Calculated properties

Q: What does DFT-r2SCAN give for SrBr₂ (Pmn2₁, no. 31) (remark: without LO-TO splitting)?
A: The highest-frequency Γ mode without LO–TO splitting is 142 1/cm.

Task: estimate the DFT-PBEsol result for AlSc₃N₄ (I4/mmm, no. 139) (+1% biaxial strain in the (001) plane, other dimensions held).
Answer: hole effective mass (harmonic mean over directions) 0.335 m_e, energy difference ΔE with respect to the unstrained lattice 3.032 meV atom⁻¹ and avg. in-plane stress (+ = tension) 4.848 GPa

Task: estimate the r²SCAN+U+rVV10 fit to orders result for Fe₂Cs₃Cl₉ (P6₃/mmc, no. 194) (transition: Néel).
Answer: θ_CW (fit to energies of magnetic configurations) -8 K

Q: What does DFT-r2SCAN give for AlPtTi₂ (Pmmn, no. 59)?
A: The V/N is 16 Å³ per atom.